DFT results

We ran r2SCAN on HfRh6Si4 (P-6m2) and found that its volume of the unit cell is 154.1 Å³, its number of formula units Z is 1 and its volume per atom is 14.01 Å³.
When YCsSe2 (#166) is calculated with r2SCAN-L, the unit cell volume (hexagonal axes) is 387.7 Å³ and the number of formula units Z is 3.